Calculated properties

Ca6PtSb2 (space group P-62m, No. 189); r²SCAN+rVV10; plasma frequency 1.51 eV; Fermi velocity vF (rms) 2.37 ×10⁵ m/s; ρλ 61.6 ×10⁻¹⁶ Ω m²; minimum plasma energy ħω_p 0.91 eV; maximum Drude plasma frequency 2.27 eV; ρ × λ (best axis) 32.1 ×10⁻¹⁶ Ω m²
V3Rh3Pd2 (space group Pmmm); DFT (r2SCAN); plasma frequency 3.31 eV; Fermi velocity vF (rms) 2.76 ×10⁵ m/s; ρλ 13.7 ×10⁻¹⁶ Ω m²; minimum plasma energy ħω_p 2.91 eV; maximum Drude plasma frequency 3.52 eV; ρ × λ (best axis) 12.3 ×10⁻¹⁶ Ω m²
Sc3AgO (space group Cmcm, No. 63); DFT (r2SCAN); plasma frequency 2.56 eV; Fermi velocity vF (rms) 2.27 ×10⁵ m/s; ρλ 19.1 ×10⁻¹⁶ Ω m²; minimum plasma energy ħω_p 1.40 eV; maximum Drude plasma frequency 2.99 eV; ρ × λ (best axis) 14.4 ×10⁻¹⁶ Ω m²
La3BC2Br2 (space group Pnma, No. 62); DFT (r2SCAN); plasma frequency 1.61 eV; Fermi velocity vF (rms) 3.78 ×10⁵ m/s; ρλ 75.1 ×10⁻¹⁶ Ω m²; minimum plasma energy ħω_p 0.42 eV; maximum Drude plasma frequency 2.13 eV; ρ × λ (best axis) 42.7 ×10⁻¹⁶ Ω m²
Pt2CuZn3 (space group P-3m1); DFT (r2SCAN); plasma frequency 6.47 eV; Fermi velocity vF (rms) 8.27 ×10⁵ m/s; ρλ 10.7 ×10⁻¹⁶ Ω m²; minimum plasma energy ħω_p 5.85 eV; maximum Drude plasma frequency 6.76 eV; ρ × λ (best axis) 9.86 ×10⁻¹⁶ Ω m²
Sr2CaZn4Ga3 (space group P-4m2, No. 115); DFT (r2SCAN); plasma frequency 4.21 eV; Fermi velocity vF (rms) 5.45 ×10⁵ m/s; ρλ 16.4 ×10⁻¹⁶ Ω m²; minimum plasma energy ħω_p 3.76 eV; maximum Drude plasma frequency 4.42 eV; ρ × λ (best axis) 15.0 ×10⁻¹⁶ Ω m²
Hf2Pd3 (space group C2/m); DFT (r2SCAN); plasma frequency 3.84 eV; Fermi velocity vF (rms) 4.72 ×10⁵ m/s; ρλ 17.1 ×10⁻¹⁶ Ω m²; minimum plasma energy ħω_p 3.22 eV; maximum Drude plasma frequency 4.33 eV; ρ × λ (best axis) 14.8 ×10⁻¹⁶ Ω m²
CaIrZnGa (space group Cmc21, No. 36); DFT (r2SCAN); plasma frequency 4.20 eV; Fermi velocity vF (rms) 5.04 ×10⁵ m/s; ρλ 16.2 ×10⁻¹⁶ Ω m²; minimum plasma energy ħω_p 1.85 eV; maximum Drude plasma frequency 5.03 eV; ρ × λ (best axis) 10.0 ×10⁻¹⁶ Ω m²
YHfNi2P2 (space group P63/mmc, No. 194); DFT (r2SCAN); plasma frequency 3.88 eV; Fermi velocity vF (rms) 4.83 ×10⁵ m/s; ρλ 16.7 ×10⁻¹⁶ Ω m²; minimum plasma energy ħω_p 3.25 eV; maximum Drude plasma frequency 4.17 eV; ρ × λ (best axis) 15.2 ×10⁻¹⁶ Ω m²
YAuZn11 (space group C2/m, No. 12); DFT (r2SCAN); plasma frequency 5.67 eV; Fermi velocity vF (rms) 8.89 ×10⁵ m/s; ρλ 14.3 ×10⁻¹⁶ Ω m²; minimum plasma energy ħω_p 5.01 eV; maximum Drude plasma frequency 6.57 eV; ρ × λ (best axis) 11.4 ×10⁻¹⁶ Ω m²
Zr3SnN (space group Cmcm, No. 63); DFT (r2SCAN); plasma frequency 3.39 eV; Fermi velocity vF (rms) 4.54 ×10⁵ m/s; ρλ 20.1 ×10⁻¹⁶ Ω m²; minimum plasma energy ħω_p 2.23 eV; maximum Drude plasma frequency 4.80 eV; ρ × λ (best axis) 10.4 ×10⁻¹⁶ Ω m²
Sr7Sn3O2 (space group Cmmm, No. 65); DFT (r2SCAN); plasma frequency 1.48 eV; Fermi velocity vF (rms) 2.59 ×10⁵ m/s; ρλ 68.3 ×10⁻¹⁶ Ω m²; minimum plasma energy ħω_p 1.21 eV; maximum Drude plasma frequency 1.81 eV; ρ × λ (best axis) 43.7 ×10⁻¹⁶ Ω m²
LaNiCuAl5 (space group Imm2, No. 44); DFT (r2SCAN); plasma frequency 4.57 eV; Fermi velocity vF (rms) 6.86 ×10⁵ m/s; ρλ 16.8 ×10⁻¹⁶ Ω m²; minimum plasma energy ħω_p 4.22 eV; maximum Drude plasma frequency 4.97 eV; ρ × λ (best axis) 14.9 ×10⁻¹⁶ Ω m²
Y5ScAg4 (space group P4/mmm, No. 123); DFT (r2SCAN); plasma frequency 3.22 eV; Fermi velocity vF (rms) 3.66 ×10⁵ m/s; ρλ 19.6 ×10⁻¹⁶ Ω m²; minimum plasma energy ħω_p 1.30 eV; maximum Drude plasma frequency 3.83 eV; ρ × λ (best axis) 14.0 ×10⁻¹⁶ Ω m²
LaRuIn4 (space group Pmma, No. 51); DFT (r2SCAN); plasma frequency 3.23 eV; Fermi velocity vF (rms) 5.02 ×10⁵ m/s; ρλ 25.1 ×10⁻¹⁶ Ω m²; minimum plasma energy ħω_p 2.83 eV; maximum Drude plasma frequency 3.77 eV; ρ × λ (best axis) 18.2 ×10⁻¹⁶ Ω m²
GdHfN2 (space group R-3m, No. 166); DFT (r2SCAN); plasma frequency 5.18 eV; Fermi velocity vF (rms) 7.50 ×10⁵ m/s; ρλ 14.6 ×10⁻¹⁶ Ω m²; minimum plasma energy ħω_p 4.96 eV; maximum Drude plasma frequency 5.58 eV; ρ × λ (best axis) 12.9 ×10⁻¹⁶ Ω m²
Sc2ReB6 (space group Pbam, No. 55); DFT (r2SCAN); plasma frequency 2.43 eV; Fermi velocity vF (rms) 3.09 ×10⁵ m/s; ρλ 30.0 ×10⁻¹⁶ Ω m²; minimum plasma energy ħω_p 1.53 eV; maximum Drude plasma frequency 3.48 eV; ρ × λ (best axis) 15.4 ×10⁻¹⁶ Ω m²
Nb2VRu (space group P4/mmm, No. 123); DFT (r2SCAN); plasma frequency 5.19 eV; Fermi velocity vF (rms) 5.55 ×10⁵ m/s; ρλ 10.9 ×10⁻¹⁶ Ω m²; minimum plasma energy ħω_p 4.48 eV; maximum Drude plasma frequency 5.51 eV; ρ × λ (best axis) 9.75 ×10⁻¹⁶ Ω m²
NdCo9Si2 (space group I41/amd, No. 141); DFT (r2SCAN); plasma frequency 2.30 eV; Fermi velocity vF (rms) 1.85 ×10⁵ m/s; ρλ 22.3 ×10⁻¹⁶ Ω m²; minimum plasma energy ħω_p 2.24 eV; maximum Drude plasma frequency 2.33 eV; ρ × λ (best axis) 21.8 ×10⁻¹⁶ Ω m²
Nb4C3N (space group P2/c); DFT (r2SCAN); plasma frequency 5.09 eV; Fermi velocity vF (rms) 6.44 ×10⁵ m/s; ρλ 12.7 ×10⁻¹⁶ Ω m²; minimum plasma energy ħω_p 4.61 eV; maximum Drude plasma frequency 5.65 eV; ρ × λ (best axis) 10.6 ×10⁻¹⁶ Ω m²
La4GeTe2Se (space group P2/m); r²SCAN+rVV10; plasma frequency 3.19 eV; Fermi velocity vF (rms) 5.30 ×10⁵ m/s; ρλ 26.9 ×10⁻¹⁶ Ω m²; minimum plasma energy ħω_p 2.86 eV; maximum Drude plasma frequency 3.48 eV; ρ × λ (best axis) 23.2 ×10⁻¹⁶ Ω m²
Eu2Fe2Ge2C (space group C2/m, No. 12); DFT (r2SCAN); plasma frequency 1.67 eV; Fermi velocity vF (rms) 1.62 ×10⁵ m/s; ρλ 31.6 ×10⁻¹⁶ Ω m²; minimum plasma energy ħω_p 1.22 eV; maximum Drude plasma frequency 2.09 eV; ρ × λ (best axis) 20.4 ×10⁻¹⁶ Ω m²
Ba2Sr3Mg3 (space group Immm, No. 71); DFT (r2SCAN); plasma frequency 2.48 eV; Fermi velocity vF (rms) 3.76 ×10⁵ m/s; ρλ 33.8 ×10⁻¹⁶ Ω m²; minimum plasma energy ħω_p 1.67 eV; maximum Drude plasma frequency 3.41 eV; ρ × λ (best axis) 20.2 ×10⁻¹⁶ Ω m²
Cu5AuGa2 (space group I4/mmm, No. 139); DFT (r2SCAN); plasma frequency 8.05 eV; Fermi velocity vF (rms) 10.6 ×10⁵ m/s; ρλ 8.29 ×10⁻¹⁶ Ω m²; minimum plasma energy ħω_p 7.79 eV; maximum Drude plasma frequency 8.17 eV; ρ × λ (best axis) 8.22 ×10⁻¹⁶ Ω m²
Y2RuSi2 (space group P4/mbm, No. 127); DFT (r2SCAN); plasma frequency 3.20 eV; Fermi velocity vF (rms) 4.16 ×10⁵ m/s; ρλ 20.9 ×10⁻¹⁶ Ω m²; minimum plasma energy ħω_p 2.51 eV; maximum Drude plasma frequency 4.26 eV; ρ × λ (best axis) 13.0 ×10⁻¹⁶ Ω m²
Ca2ZnP (space group Amm2, No. 38); DFT (r2SCAN); plasma frequency 2.64 eV; Fermi velocity vF (rms) 5.23 ×10⁵ m/s; ρλ 38.4 ×10⁻¹⁶ Ω m²; minimum plasma energy ħω_p 0.81 eV; maximum Drude plasma frequency 4.41 eV; ρ × λ (best axis) 14.2 ×10⁻¹⁶ Ω m²
Ti5VPd4 (space group P4/mmm, No. 123); DFT (r2SCAN); plasma frequency 3.46 eV; Fermi velocity vF (rms) 2.87 ×10⁵ m/s; ρλ 13.0 ×10⁻¹⁶ Ω m²; minimum plasma energy ħω_p 2.74 eV; maximum Drude plasma frequency 3.76 eV; ρ × λ (best axis) 11.1 ×10⁻¹⁶ Ω m²
TaCoB2 (space group Pnma, No. 62); DFT (r2SCAN); plasma frequency 1.98 eV; Fermi velocity vF (rms) 2.23 ×10⁵ m/s; ρλ 29.9 ×10⁻¹⁶ Ω m²; minimum plasma energy ħω_p 1.83 eV; maximum Drude plasma frequency 2.07 eV; ρ × λ (best axis) 27.2 ×10⁻¹⁶ Ω m²
Th6Cd7 (space group Pbam, No. 55); DFT (r2SCAN); plasma frequency 1.89 eV; Fermi velocity vF (rms) 2.29 ×10⁵ m/s; ρλ 34.0 ×10⁻¹⁶ Ω m²; minimum plasma energy ħω_p 1.69 eV; maximum Drude plasma frequency 2.20 eV; ρ × λ (best axis) 25.7 ×10⁻¹⁶ Ω m²
Li2Cd5O5 (space group C2/m, No. 12); DFT (r2SCAN); plasma frequency 1.50 eV; Fermi velocity vF (rms) 5.47 ×10⁵ m/s; ρλ 123 ×10⁻¹⁶ Ω m²; minimum plasma energy ħω_p 1.05 eV; maximum Drude plasma frequency 1.92 eV; ρ × λ (best axis) 81.7 ×10⁻¹⁶ Ω m²
AgAu6Zn4 (space group I-42m, No. 121); DFT (r2SCAN); plasma frequency 5.38 eV; Fermi velocity vF (rms) 8.67 ×10⁵ m/s; ρλ 16.1 ×10⁻¹⁶ Ω m²; minimum plasma energy ħω_p 5.26 eV; maximum Drude plasma frequency 5.43 eV; ρ × λ (best axis) 15.6 ×10⁻¹⁶ Ω m²
V2IrN (space group R-3m, No. 166); DFT (r2SCAN); plasma frequency 5.67 eV; Fermi velocity vF (rms) 5.26 ×10⁵ m/s; ρλ 8.41 ×10⁻¹⁶ Ω m²; minimum plasma energy ħω_p 3.85 eV; maximum Drude plasma frequency 6.39 eV; ρ × λ (best axis) 6.73 ×10⁻¹⁶ Ω m²